Computed values

- B-Ta2O5 (C2/c), Si interstitial (Si_{i}): hybrid DFT (HSE06) ZPL for capture of a valence-band hole (initial charge state +3) 3.92 eV, Franck-Condon shift d_FC for capture of a hole by a center of charge +3 1.00 eV, average phonon energy for hole capture in charge state +3 81 meV, lower limit of the Huang-Rhys parameter for hole capture at q = +3 12.3, classical hole capture barrier from the configuration coordinate diagram (initial charge +3) 2.12 eV, peak emission energy E_em for hole capture at charge +3 (if radiative) 2.92 eV